Cd2Zn2Te3Se in C2
functional: r2SCANh
net magnetic moment: 0.00 μB per formula unit

Cu2ZnI4 in I-42m, #121
functional: r2SCAN+rVV10
magnetic moment: 0.00 μB/formula unit

Cu2HgBeO5 in P2, #3
functional: r2SCAN+rVV10
magnetic moment per formula unit: 0.00 μB

CsSiBO4 in P63mc, #186
functional: DFT (PBE)
total magnetic moment: 0.00 μB/formula unit

CaLaMgTaO6 in Pc, #7
functional: r2SCAN meta-GGA
magnetic moment: 0.00 μB per formula unit

Ba3Sr5Mo8O24 in P222
functional: r2SCAN+U
magnetic moment per formula unit: 0.00 μB

Ba2BiFeO5 in Cmc21, #36
functional: r2SCAN+U
magnetic moment per formula unit: 0.00 μB

YThFe4Ge4 in P4/mmm, #123
functional: DFT (PBEsol)
total spin moment: 0.00 μB per formula unit

Ba2Ti11O24 in P-1, #2
functional: HSE06 hybrid DFT
magnetic moment: 0.00 μB/formula unit

HfNb3C4 in Pm-3m, #221
functional: r2SCAN meta-GGA
magnetic moment: 0.00 μB/formula unit

NaMgMnCl6 in C2/c, #15
functional: r2SCAN+U
net moment: 4.00 μB/formula unit

ThNI in R-3m, #166
functional: vdW-DF-cx
total spin moment: 0.00 μB/formula unit

La4CoZn2 in P21/m, #11
functional: r2SCAN meta-GGA
magnetic moment: 0.00 μB/formula unit

K11Bi5O12 in P1
functional: r2SCAN+rVV10
magnetic moment: 0.00 μB per formula unit

ZrI2Br in Amm2, #38
functional: HSEsol
total magnetic moment per formula unit: 0.00 μB

AlCrO3 in R3c, #161
functional: HSE06 hybrid DFT
total magnetic moment per formula unit: 3.0 μB

In3Te4 in R-3m, #166
functional: r2SCAN+rVV10
total spin moment: 0.00 μB per formula unit

Sr2CaWO6 in P21/c, #14
functional: HSE06 hybrid DFT
total spin moment per formula unit: 0.00 μB

MgMn2O4 in Cmcm, #63
functional: r2SCAN meta-GGA
remark: another spin order may be lower
total magnetic moment: 8.00 μB/formula unit

NaNiMnO4 in P-1
functional: r2SCAN+rVV10
remark: the magnetic order is undecided
magnetic moment: 2.00 μB per formula unit

MnCoS in F-43m, #216
functional: DFT (PBEsol)
remark: another spin order may be lower
total magnetic moment per formula unit: 4.00 Bohr magnetons

Nb2GeC MAX phase in P63/mmc
functional: r2SCAN meta-GGA
total spin moment: 0.00 μB per formula unit

Ta3Fe in P4/mmm, #123
functional: r2SCAN meta-GGA
remark: other calculations of this phase find no net moment
magnetic moment per formula unit: 0.59 μB

Pt3PdNi4 in P4mm, #99
functional: r2SCAN meta-GGA
net magnetic moment: 4.73 μB per formula unit

ε-TaN in P-62m, #189
functional: r2SCAN meta-GGA
magnetic moment: 0.00 μB/formula unit

C14H10Cl4FeO2S7 in P-1, #2
functional: r2SCAN+D3(BJ)
remark: other calculations of this phase find no net moment
magnetic moment: 5.00 μB/formula unit

Pd6GaSb in P4/mmm, #123
functional: r2SCAN meta-GGA
magnetic moment per formula unit: 0.00 μB

TaW in R-3m, #166
functional: r2SCAN meta-GGA
total magnetic moment: 0.00 μB/formula unit

Ti3Mo2GeC4 in P63/mmc, #194
functional: r2SCAN meta-GGA
magnetic moment per formula unit: 0.00 μB

Na6VBr8 in Fm-3m, #225
functional: r2SCAN+U+rVV10
magnetic moment: 3.0 μB/formula unit

La3NdSi4O5N6 in P213, #198
functional: r2SCAN meta-GGA
remark: 4f moments left out
magnetic moment: 0.00 μB per formula unit

MnTiF6 in R-3, #148
functional: LDA+U
remark: other calculations of this phase find no net moment
net magnetic moment: 5.00 μB per formula unit